DFT results

PBEsol+DMFT run on AlFeRuTi (space group I-4m2) finished: electronic heat capacity coefficient γ = 17.032 mJ/(mol K²)
PBEsol+DMFT run on rock-salt TiN (space group Fm-3m), shear strain of +2.4% between the [001] and [110] directions finished: electronic heat capacity coefficient γ = 2.320 mJ/(mol K²); vs experiment: unstrained TiN (B1, Fm-3m): Sommerfeld coefficient 3.3 mJ/(mol K²) (low-temperature specific heat)
PBEsol+DMFT run on ZnCo3Hf2 (space group P-3m1) finished: electronic heat capacity coefficient γ = 23.820 mJ/(mol K²)
PBEsol+DMFT run on TiPt5Ge3 (space group Amm2), cell parameters taken from Pt5NiGe3 finished: electronic heat capacity coefficient γ = 16.344 mJ/(mol K²)
PBEsol+DMFT run on Pd4Os3 (space group C2/m) finished: electronic heat capacity coefficient γ = 16.814 mJ/(mol K²)
PBEsol+DMFT run on Hf2Ti2CN3 (space group P-3m1), on the lattice of Hf2Zr2CN3 finished: electronic heat capacity coefficient γ = 6.880 mJ/(mol K²)
PBEsol+DMFT run on CrHf8 (space group I4/mmm) finished: electronic heat capacity coefficient γ = 39.249 mJ/(mol K²)
PBEsol+DMFT run on MoN (space group Pnma) finished: electronic heat capacity coefficient γ = 1.966 mJ/(mol K²)
PBEsol+DMFT run on NiBiTe (space group P3m1), (11-20) surface, 4.0 Å film finished: electronic heat capacity coefficient γ = 7.161 mJ/(mol K²)
PBEsol+DMFT run on Ni10SnSi (space group C2/m) finished: electronic heat capacity coefficient γ = 61.24 mJ/(mol K²)
PBEsol+DMFT run on AlCr4Mn (space group F-43m) finished: electronic heat capacity coefficient γ = 52.608 mJ/(mol K²)
PBEsol+DMFT run on Ni2Li (space group Imma) finished: electronic heat capacity coefficient γ = 32.13 mJ/(mol K²)
PBEsol+DMFT run on C15b Laves phase Ni4MgCa finished: electronic heat capacity coefficient γ = 28.368 mJ/(mol K²)
PBEsol+DMFT run on Co5Mg (space group P-62m), cell parameters taken from MgRh5 (remark: doubtful: a control may not isolate what it is meant to, or may not be quite as described) finished: electronic heat capacity coefficient γ = 223.20 mJ/(mol K²)
PBEsol+DMFT run on Ti13Ba2O22 (space group Cmce) finished: electronic heat capacity coefficient γ = 66.23 mJ/(mol K²)
PBEsol+DMFT run on PtCoIr2(110) (space group P4mm), 7.6 Å thick finished: electronic heat capacity coefficient γ = 22.316 mJ/(mol K²)
PBEsol+DMFT run on CrHfTi (space group Imma) finished: electronic heat capacity coefficient γ = 15.186 mJ/(mol K²)
PBEsol+DMFT run on Cu2Co5(11-20) (space group R-3m), 3.7 Å thick finished: electronic heat capacity coefficient γ = 300.65 mJ/(mol K²)
PBEsol+DMFT run on SnNbSSe3 (space group P3m1) finished: electronic heat capacity coefficient γ = 9.486 mJ/(mol K²)
PBEsol+DMFT run on ordered W0.5Mo0.5 (space group Cmmm), cell parameters taken from TaMo finished: electronic heat capacity coefficient γ = 1.296 mJ/(mol K²)
PBEsol+DMFT run on Nb2TaSi6 (space group P1) finished: electronic heat capacity coefficient γ = 8.271 mJ/(mol K²)
PBEsol+DMFT run on Co2Fe (space group C2/c), +2.4% uniaxial strain along [010] finished: electronic heat capacity coefficient γ = 35.91 mJ/(mol K²)
PBEsol+DMFT run on MoZrTa2Si2 (space group Fmm2) finished: electronic heat capacity coefficient γ = 7.650 mJ/(mol K²)
PBEsol+DMFT run on ZnIr3Fe2 (space group P4/mmm) finished: electronic heat capacity coefficient γ = 41.712 mJ/(mol K²)
PBEsol+DMFT run on CoIr2Hf4 (space group R-3m) finished: electronic heat capacity coefficient γ = 20.482 mJ/(mol K²)
PBEsol+DMFT run on WPt2Ni2 (space group C2/m) finished: electronic heat capacity coefficient γ = 9.685 mJ/(mol K²)
PBEsol+DMFT run on NiFe4 (space group R-3m) finished: electronic heat capacity coefficient γ = 103.10 mJ/(mol K²)
PBEsol+DMFT run on Ni3PtPd2 (space group R-3m), cell parameters taken from Co2PtNi3 finished: electronic heat capacity coefficient γ = 43.050 mJ/(mol K²)
PBEsol+DMFT run on Al2Ti6O, (0001) film, around 9 Å in thickness, indices relative to the ordered structure's axes finished: electronic heat capacity coefficient γ = 58.338 mJ/(mol K²)
PBEsol+DMFT run on FeB (space group Pnma) finished: electronic heat capacity coefficient γ = 22.22 mJ/(mol K²); vs experiment: Sommerfeld coefficient 10.33 mJ/(mol K²)
PBEsol+DMFT run on In2V2C (space group P63/mmc) finished: electronic heat capacity coefficient γ = 8.395 mJ/(mol K²)
PBEsol+DMFT run on Ni5Ta (space group P-1) finished: electronic heat capacity coefficient γ = 12.198 mJ/(mol K²)